{"formula": "In3Rh2Ti2", "sg": "R-3m, no. 166", "xc": "r²SCAN", "hull distance [meV per atom]": 63, "atomization energy per atom [eV atom⁻¹]": 4.43, "Fermi-level density of states [per eV per atom]": 0.49, "γ_bare [mJ/(mol K²)]": 8.12, "ρ_calc [g/cm^3]": 8.40}
{"formula": "Co2GeSc6", "sg": "Immm, no. 71", "xc": "r²SCAN", "hull distance [meV per atom]": 42, "atomization energy per atom [eV atom⁻¹]": 4.53, "Fermi-level density of states [per eV per atom]": 0.47, "γ_bare [mJ/(mol K²)]": 9.90, "ρ_calc [g/cm^3]": 4.42}
{"formula": "Co4TaZr", "sg": "F-43m, no. 216", "xc": "r²SCAN", "hull distance [meV per atom]": 96, "atomization energy per atom [eV atom⁻¹]": 5.54, "Fermi-level density of states [per eV per atom]": 0.82, "γ_bare [mJ/(mol K²)]": 11.64, "ρ_calc [g/cm^3]": 10.52, "E_form (SOC) [eV atom⁻¹]": -0.118}
{"formula": "GeRhSi2Sr", "sg": "I4mm, no. 107", "xc": "r²SCAN", "hull distance [meV per atom]": 43, "atomization energy per atom [eV atom⁻¹]": 4.71, "Fermi-level density of states [per eV per atom]": 0.35, "γ_bare [mJ/(mol K²)]": 4.20, "ρ_calc [g/cm^3]": 5.66}